Calculated properties

r2SCAN+U, at the excited state's structure predicts that Y2Si4CN6 [P21/c] (site: Y2) has a depth of Ce³⁺'s 5d level below the conduction band of 0.83 eV.